DFT results

GFN1-xTB (tight binding) predicts that Ga4NAs3 in Pmm2 has a unit-cell volume (8 atoms) of 165.6 Å³.